Simulation summary

LDA run on CuAgHgSnSe4 (space group #82) finished: unit cell volume (16 atoms) = 400.6 Å³
r²SCAN run on In4NP2Sb (space group #156) finished: cell volume V = 200.9 Å³, number of atoms in the cell = 8
r²SCAN run on OsBe4B (space group #160) finished: unit cell volume (hexagonal axes, 18 atoms) = 148.3 Å³
r²SCAN+D4 run on Sb (space group R-3m) finished: unit cell volume (hexagonal axes) = 397.0 Å³, number of atoms in the cell = 12
PBEsol run on TiRu6Ge6 (space group P6/mmm) finished: unit cell volume = 194.8 Å³, number of atoms in the cell = 13
PET-OMat-S (machine-learned potential) run on weberite Na2NiCrF7 finished: conventional cell volume = 570.0 Å³, number of atoms in the cell = 44
r²SCAN run on V4AlC2Sb (space group #187) finished: unit cell volume = 101.9 Å³, number of formula units Z = 1, volume per atom = 12.74 Å³
rigid-ion Morse (force field) run on Ge3SiO8 (space group #3) finished: conventional cell volume = 109.5 Å³, number of formula units Z = 1